{"formula": "TaMo2N3", "sg": "P-62m", "xc": "r2SCAN meta-GGA", "lowest optical phonon at the zone centre (negative if imaginary) [cm⁻¹]": 164.3, "resistivity from phonons at 300 K (in the basal plane) [μΩ cm]": 28.85, "resistivity from phonons at 300 K (along c) [μΩ cm]": 27.51, "electron-phonon coupling constant λ": 0.840, "electrons' mean free path at 300 K [nm]": 3.216}
{"formula": "wurtzite GeC", "sg": "P63mc", "case": "at 4.5 GPa", "xc": "PET-OMAD-S+D3(BJ) (machine-learned potential)", "mean lattice thermal conductivity at 300 K [W/(m K)]": 288.9, "lattice thermal conductivity across the c axis at 300 K [W/(m K)]": 297.2, "lattice thermal conductivity along the c axis at 300 K [W/(m K)]": 272.4, "mean lattice thermal conductivity at 300 K with a single isotope of each element [W/(m K)]": 989.1}
{"formula": "TiRhAl2", "sg": "P-6m2", "xc": "r2SCAN meta-GGA", "lowest optical phonon at the zone centre (negative if imaginary) [cm⁻¹]": 136.0}
{"formula": "Al2PAs", "sg": "P3m1", "case": "+3.6% biaxial strain in the (0001) plane, other dimensions held", "xc": "GW (G0W0 from PBE)", "calculated band gap [eV]": 2.24}
{"formula": "Al2GeS4", "sg": "P-3m1", "xc": "r2SCAN+rVV10", "energy of formation [eV/atom]": -0.88}
{"formula": "PtAu2Cl4", "sg": "C2/m", "xc": "r2SCAN+rVV10", "energy of formation [eV/atom]": -0.41}
{"formula": "PbAlIO6", "sg": "P312", "xc": "HSE06 hybrid DFT", "calculated least direct gap [eV]": 3.54}
{"formula": "(001)-oriented MoP4 surface", "sg": "C2/c", "case": "8.1 Å film", "xc": "DFT (PBE)", "remark": "doubtful: it includes the strain energy of another functional's geometry", "surface energy [J/m2]": 0.97}